Simulation summary

* Al4O9Sr3 (space group P-1), T = 300 K: DFT-r2SCAN median MFP of heat-carrying phonons 46 nm, median group velocity v_g of the heat carriers 3.2 km/s, median phonon lifetime (heat-carrying modes) 13 ps
* SbSc2Y (space group Cmcm), 121Sb Mössbauer spectrum: r2SCAN+rVV10 antimony isomer shift referenced to InSb 1.99 mm/s, Sb quadrupole coupling constant -0.67 mm/s, Sb-site V_zz 1.52 ×10²¹ V/m², (V_xx − V_yy)/V_zz at the Sb site 0.60